Calculated properties

PBEsol run on ZnSnAl4O8 (C2/m) finished: unit cell volume = 296.5 Å³, number of formula units Z = 2, volume per atom = 10.59 Å³
r2SCAN+rVV10 run on monoclinic Y4As2Se3 (C2, no. 5) finished: unit cell volume (Z = 12) = 2884 Å³
PBEsol run on tetragonal BaSe2S (P-421m, no. 113) finished: unit cell volume = 211.0 Å³, number of formula units Z = 2
PBE run on Mg2NiCu (Fm-3m) finished: unit cell volume (16 atoms) = 238.6 Å³
PBEsol run on rock-salt tin antimonide finished: unit cell volume (8 atoms) = 225.8 Å³, volume per atom = 28.23 Å³
PBEsol run on tetragonal MgScZr2 (P4mm, no. 99) finished: unit cell volume = 89.62 Å³, number of formula units Z = 1
r2SCAN+D3 run on trigonal Cs3Bi2I6Cl3 (P-3m1, no. 164) finished: unit cell volume (Z = 1) = 591.1 Å³, volume per atom = 42.22 Å³
MACE-MPA-0 (machine-learned potential) run on Fe6AlGaB (P-6) finished: unit cell volume (Z = 1) = 103.0 Å³, volume per atom = 11.45 Å³
MACE-MPA-0 (machine-learned potential) run on cubic ScPdCdZn (F-43m, no. 216) finished: unit cell volume = 286.3 Å³, number of formula units Z = 4
r2SCAN run on monoclinic LiYTe2 (P2/m, no. 10) finished: unit cell volume = 249.8 Å³, number of formula units Z = 2
PET-OMAD-S (machine-learned potential) run on monoclinic Au2Al (C2/c, no. 15) finished: unit cell volume (Z = 4) = 195.9 Å³, volume per atom = 16.32 Å³
MACE-MPA-0 (machine-learned potential) run on cubic CsCu3HfSe4 (P-43m, no. 215) finished: unit cell volume (Z = 1) = 264.6 Å³, volume per atom = 29.40 Å³
MACE-MPA-0 (machine-learned potential) run on Co2Zn2Si (P-3m1) finished: unit cell volume (5 atoms) = 66.25 Å³
MACE-MPA-0 (machine-learned potential) run on tetragonal Pb2NbTiO6 (P4/mmm, no. 123) finished: unit cell volume (10 atoms) = 132.9 Å³
r2SCAN run on Ca4MgPt3 (I4/mcm) finished: unit cell volume = 719.0 Å³, number of formula units Z = 4, volume per atom = 22.47 Å³
HSE06 run on tetragonal NiAl4Ga (P4/mmm, no. 123) finished: unit cell volume = 98.97 Å³, number of atoms in the cell = 6
PET-OMAD-S (machine-learned potential) run on CuPt-ordered In0.5Ga0.5Sb (R3m, no. 160) finished: unit cell volume (hexagonal axes) = 379.0 Å³, number of atoms in the cell = 12
r2SCAN run on Ti2NbPt9 (P4/mmm) finished: unit cell volume = 183.5 Å³, number of atoms in the cell = 12
PBEsol run on monoclinic Ba2Ir2Al7Sn (P2/m, no. 10) finished: unit cell volume (Z = 1) = 255.9 Å³, volume per atom = 21.33 Å³
r2SCAN run on Ge2CSi3N8 (Pm) finished: unit cell volume (14 atoms) = 144.3 Å³
PBEsol run on Hf2Pt3Cu3 (Pmmm) finished: unit cell volume (Z = 1) = 119.6 Å³
PBEsol run on orthorhombic CuSbTe2 (copper antimony ditelluride) (Pnma, no. 62) finished: unit cell volume (16 atoms) = 445.5 Å³
PBEsol run on monoclinic K2YBiTe4 (P2/m, no. 10) finished: unit cell volume = 281.9 Å³, number of formula units Z = 1, volume per atom = 35.23 Å³
SevenNet-l3i5 (machine-learned potential) run on B27 titanium monosilicide finished: unit cell volume (8 atoms) = 119.4 Å³, volume per atom = 14.92 Å³